1. antifluorite Na2S: r²SCAN0 shear modulus (isotropic average) 20.1 GPa, E_iso 49.8 GPa, Poisson's ratio (polycrystalline average) 0.236, C11 59.3 GPa, C12 17.5 GPa, C13 17.5 GPa [expt.: C11 = 81.4 GPa (antifluorite), C12 = 33.4 GPa (antifluorite)]
2. 3C-SiC (F-43m), W_{Si} defect: DD-RSH-CAM (2+/+) charge transition level above the VBM 1.16 eV, (2+/+) charge transition level below the CBM 1.30 eV, (+/0) charge transition level above the VBM 1.78 eV, (+/0) charge transition level below the CBM 0.68 eV [expt.: SiC (4H, P63mc): defect level below the conduction band = 1.45 eV (for W, deep donor (+/0), approximate optical photoionization threshold, photo-induced absorption threshold)]
3. intermetallic Ca4IrGa3 (Pmm2), (0 1 0) surface, Ca2Ga2-terminated, with Ca2IrGa beneath and, on the other side, Ca2IrGa-terminated, with Ca2Ga2 beneath: r2SCAN average surface energy of the two slab faces 0.97 J m-2, mean tensile surface stress averaged over in-plane directions 0.3 N/m
4. SnSi5C6 (P3m1): r2SCAN lowest zone-center optical phonon frequency (negative if imaginary) 97.07 cm⁻¹, direction-averaged lattice contribution to the thermal conductivity at room temperature 149.3 W/m-K, lattice thermal conductivity perpendicular to the c axis at room temperature 195.7 W/m-K, mean phonon thermal conductivity κ_ph at room temperature, excluding phonon-isotope scattering 186.1 W/m-K
5. intermetallic CoNi2Al (R-3m), on the lattice of CoNi2Cu: PET-OMat-S (machine-learned potential) lowest zone-center optical phonon frequency (negative if imaginary) 100.4 cm⁻¹
6. intermetallic La2YCoSn (P4/mmm): r2SCAN mean Bader atomic volume of lanthanum 25.5 Å3, mean Bader atomic volume of yttrium 19.0 Å3, mean Bader atomic volume of cobalt 21.1 Å3, mean Bader atomic volume of tin 50.4 Å3
7. Y2W3Si4 (yttrium tungsten silicide) (P2_1/c): r2SCAN unscreened Drude ħω_p 2.04 eV, smallest eigenvalue of the unscreened plasma frequency tensor 1.69 eV, lowest volume plasmon energy E_p 19.03 eV, solar absorptance of an opaque sample 47 %, light transmittance τ_v of a 10 nm layer 25 %, spectral width of the indefinite-permittivity range 0.00 eV
8. LaAg6Ga2 (P4/mmm): r2SCAN zz component of the La electric-field-gradient tensor in its principal axis system 5.89 ×10²¹ V/m², quadrupole asymmetry parameter for lanthanum 0.00, magnitude of e²qQ/h at the La site 29.3 MHz, La NQR frequency ν_NQR (highest line) 6.29 MHz, zz component of the Ga electric-field-gradient tensor in its principal axis system 2.17 ×10²¹ V/m², quadrupole asymmetry parameter for gallium 0.00
9. SiTe (R3m): HSE06+D3 net magnetic moment μ 0.0 Bohr magnetons per atom
10. CaW5B18 (calcium tungsten boride) (P3m1), Ca at infinite dilution: r2SCAN (remark: with the Ca on B) impurity solution enthalpy 1.98 eV, dopant ΔH_sol at saturation 4.43 eV, change in supercell volume induced by a single dopant atom 7.8 Å3, E_b (solute–vacancy) 1.14 eV
11. Pt2AgB (platinum silver boride) (P-3m1): SevenNet-0 (machine-learned potential) (remark: without LO-TO splitting) highest Γ-point phonon frequency 419 cm⁻¹
12. Au2N2C2SO (Pm), +1% biaxial strain in the (001) plane: HSE06+D3 calculated smallest valence-to-conduction band gap at the same k-point 3.350 eV
13. Ba2YCu5S6 (barium yttrium copper sulfide) (C2/m), at 300 K: r2SCAN median velocity of phonons carrying heat along the best-conducting direction 2.0 km/s, median lifetime of phonons carrying heat along the best-conducting direction 7.6 ps
14. Ba3HfZr2O9 (barium hafnium zirconium oxide) (P-3m1), +1.12% shear strain between [0001] and [11-20]: r2SCAN (remark: without LO-TO splitting) highest Γ-point phonon frequency 788 cm⁻¹
15. CaLa2PdO6 (calcium lanthanum palladium oxide) (P2_1/c), at 600 K: r2SCAN lattice thermal conductivity κ_L 1.8 W/m-K, k_L (no isotope scattering) 1.8 W/m-K, lattice thermal conductivity of a polycrystal with 100 nm grains 1.5 W/m-K, thermal diffusivity of the lattice 0.62 mm²/s, C_V per unit volume 2.86 MJ/(m³ K), heat-capacity-weighted mean anharmonic linewidth relative to frequency (%) 5.8
16. KMo5O13 (potassium molybdenum oxide) (P2_1): r²SCAN+U E_hull 49 meV atom⁻¹, calculated density 4.79 g/cm^3
17. MgB2(10-10) [P6/mmm] with a V3Sn(110) [Pm-3n] overlayer, fit 4: r²SCAN+rVV10 interface separation energy 6.06 J m-2, minimum atom–atom distance between film and substrate 2.02 Å, contact potential across the interface -0.894 eV
18. Y6Fe2Sb (yttrium iron antimonide) (Immm): r2SCAN Fe–Fe nearest-neighbor distance 2.19 Å, minimum Y–Fe interatomic distance 2.85 Å, minimum Y–Sb interatomic distance 3.12 Å
19. Pd2Cu5Zn (Pbam): r2SCAN unscreened Drude ħω_p 5.97 eV, smallest eigenvalue of the unscreened plasma frequency tensor 5.90 eV, −ε_1/ε_2 at 633 nm 0.91, solar absorptance of an opaque sample 30 %, light transmittance τ_v of a 10 nm layer 30 %, spectral width of the indefinite-permittivity range 0.00 eV
20. chalcopyrite ZnSiP2, O_{P} defect: r²SCAN with HSE06 band edges zero-phonon line for hole capture in charge state -1 1.20 eV, lattice relaxation energy for hole capture by the -1 charge state 0.31 eV, mean phonon energy of the q → q + 1 hole-capture transition with q = -1 39 meV, classical NMP hole-capture barrier (initial charge state -1) 0.64 eV, vertical emission energy for radiative hole capture by the -1 state 0.89 eV, emission bandwidth at room temperature for hole capture by a center of charge -1 0.32 eV
21. YSe(100) [Fm-3m] with a Ni5Ge3(100) [C2] overlayer: r²SCAN+rVV10 interface separation energy 2.15 J m-2, minimum atom–atom distance between film and substrate 2.39 Å, contact potential across the interface 2.12 eV
22. K3AcBi2S6 (potassium actinium bismuth sulfide) (C2/m), at 300 K: r²SCAN+rVV10 lattice thermal conductivity κ_L 1.4 W/m-K, k_L (no isotope scattering) 1.4 W/m-K, lattice thermal conductivity of a polycrystal with 100 nm grains 1.0 W/m-K, thermal diffusivity of the lattice 0.98 mm²/s, C_V per unit volume 1.41 MJ/(m³ K), heat-capacity-weighted mean anharmonic linewidth relative to frequency (%) 5.9
23. SrMg5P4 (strontium magnesium phosphide) (P-3m1): LDA calculated smallest valence-to-conduction band gap at the same k-point 1.884 eV
24. BiScO4 (bismuth scandium oxide) (P4/m): HSE06 net magnetic moment μ 0.0 Bohr magnetons per atom
25. ZrNbAs (zirconium niobium arsenide) (I4/mmm), on the lattice of ZrNbSb: PET-OMat-S (machine-learned potential) lowest zone-center optical phonon frequency (negative if imaginary) 84.32 cm⁻¹
26. La2FeAlO6 (lanthanum iron aluminum oxide) (R-3), at 600 K: r²SCAN+U cutoff frequency for 50% of the phonon heat transport in 100 nm grains 133 cm⁻¹, cutoff frequency for 90% of the phonon heat transport in 100 nm grains 482 cm⁻¹
27. KSrPuBr6 (potassium strontium plutonium bromide) (P-31c): r²SCAN+U occupied Br 4p band center relative to the valence band maximum -1.94 eV
28. Ta7C (tantalum carbide) (P-1): r2SCAN net magnetic moment μ 0.0 Bohr magnetons per atom
29. Cs3Pd2Cl7 (cesium palladium chloride) (I4/mmm): r²SCAN+rVV10 calculated band gap E_g 0.8 eV
30. Cs3Cu2Cl5 (cesium copper chloride) (Pnma): r²SCAN+rVV10 electron DOS effective mass 0.42 mₑ, conduction-band effective DOS at room temperature 6.9e+18 per cm³, E_CB2 − E_CB1 0.77 eV, valence-band density-of-states effective mass 21 mₑ, effective DOS N_v (T = 300 K) 2.4e+21 per cm³, energy separation ΔE to the next valence band 0.00 eV
31. GdCd7Zn8AsTe7Se8 (Cm): r²SCAN+rVV10 calculated density 5.66 g/cm^3, E_hull (compound itself excluded from the hull) 68 meV atom⁻¹, cohesive energy 2.85 eV per atom
32. TmMoO4F (C2/m), Mg_{Tm} defect, in the growth that favours it most: r²SCAN with HSE06 band edges (remark: further charges may be stable) ΔE_f(q = 0) with the Fermi energy at the VBM 2.12 eV, ΔE_f(q = -1) with the Fermi energy at the VBM 3.97 eV